Simulation summary

compound & space group & theory & remark & result \\
\hline
TiNi2Al3 & P-3m1, no. 164 & HSE & - & cell volume V 80.39 Å³; number of atoms in the cell 6 \\
ordered Zr1.25Ti0.75CdAu & Pm, no. 6 & PET-OMat-S (machine-learned potential) & - & cell volume V 320.8 Å³; number of atoms in the cell 16 \\
NaInS2 & R-3m, no. 166 & DFT-LDA & - & volume of the unit cell (hexagonal axes, 12 atoms) 239.3 Å³ \\
MgSbTe2Cl & C2/m & PET-OMAD-S (machine-learned potential) & - & unit cell volume (20 atoms) 600.8 Å³ \\
cubic niobium carbide & - & r²SCAN & - & unit cell volume (Z = 4) 89.72 Å³ \\
KLaZr2O6 & C2/m, no. 12 & vdW-DF2 & - & cell volume 401.6 Å³; number of formula units Z 2 \\
Nb4W3Al & Pmmm, no. 47 & r2SCAN+SOC & - & unit-cell volume (Z = 1) 134.8 Å³; volume per atom 16.85 Å³ \\
KRa2IO6 & C2/m, no. 12 & r²SCAN & - & conventional cell volume (Z = 2) 335.6 Å³ \\
SrCaAg2 & Amm2, no. 38 & PET-OMat-S (machine-learned potential) & - & volume of the unit cell 238.7 Å³; number of formula units Z 2 \\
Mg20Zr9WO40 & C2/m, no. 12 & r²SCAN & - & volume of the unit cell (Z = 2) 1793 Å³ \\
Bi4Se3Te3 & Cm, no. 8 & rev-vdW-DF2 & - & volume of the conventional unit cell 635.6 Å³; number of formula units Z 2; volume per atom 31.78 Å³ \\
TbTl7 & P4/mmm, no. 123 & r²SCAN & - & unit cell volume 226.9 Å³; number of atoms in the cell 8 \\
Al3GaTe2Se2 & Cm & PET-MAD-S 1.6+D3(BJ) (machine-learned potential) & - & conventional cell volume 445.4 Å³; number of formula units Z 2 \\
CdPaPuO6 & P42nm & r2SCAN+U & - & unit-cell volume (Z = 2) 267.7 Å³ \\
LiCuPa2Se6 & P1, no. 1 & r2SCAN+rVV10 & - & unit cell volume 260.3 Å³; number of atoms in the cell 10 \\
rock salt yttrium antimonide & Fm-3m, no. 225 & DFT-LDA & - & unit cell volume 221.6 Å³; number of atoms in the cell 8 \\
DyNi4Si & Cmmm, no. 65 & r²SCAN & - & unit cell volume (12 atoms) 158.6 Å³ \\
Sr4BiO7 & P21 & r2SCAN+rVV10 & - & unit cell volume 382.6 Å³; number of formula units Z 2 \\
InGa2AlSb4 & Pmm2, no. 25 & GGA-PBEsol & - & cell volume V 241.0 Å³; number of formula units Z 1; volume per atom 30.13 Å³ \\
Rb3Y3NpS8 & R-3m, no. 166 & r2SCAN+rVV10 & - & cell volume V (hexagonal axes, 45 atoms) 1292 Å³; volume per atom 28.70 Å³ \\
NaPtAgGe2 & I-4m2, no. 119 & GGA-PBEsol & - & unit cell volume (10 atoms) 191.9 Å³; volume per atom 19.19 Å³ \\
BiCdInBr6 & P-31c, no. 163 & r2SCAN+rVV10 & - & cell volume V 627.3 Å³; number of atoms in the cell 18 \\
GaAlN2 & P3m1, no. 156 & GGA-PBEsol & - & unit cell volume 43.70 Å³; number of formula units Z 1; volume per atom 10.93 Å³ \\
CsRb4Ca2As3 & I4/mmm, no. 139 & PET-MAD-S 1.6+D3(BJ) (machine-learned potential) & - & volume of the conventional unit cell 716.0 Å³; number of formula units Z 2 \\
Mn2Ag2AsS6 & C2/m & PET-OMat-S (machine-learned potential) & not the ground state & unit-cell volume 454.2 Å³; number of atoms in the cell 22 \\
CoScN & P4/mmm, no. 123 & GGA-PBEsol & - & unit cell volume 35.37 Å³; number of atoms in the cell 3; volume per atom 11.79 Å³ \\
Sr4Zn4BiAs3F4 & I4mm, no. 107 & HSE & - & volume of the conventional unit cell (32 atoms) 652.5 Å³ \\
Lu3RuAl5 & P-62m & r²SCAN & - & volume of the conventional unit cell (Z = 1) 174.1 Å³ \\
BaPb2O3 & Immm, no. 71 & AM05 & - & unit cell volume 226.3 Å³; number of atoms in the cell 12 \\
GaTi3N4 & Pm, no. 6 & r²SCAN & - & volume of the conventional unit cell (Z = 2) 169.6 Å³ \\
Li2BaSiSTeSe2 & Cm, no. 8 & GGA-PBEsol & - & unit cell volume (Z = 2) 402.2 Å³; volume per atom 25.13 Å³ \\
Cu4MnTe4 & I-42m & GGA-PBEsol & - & volume of the conventional unit cell (Z = 2) 403.5 Å³; volume per atom 22.42 Å³ \\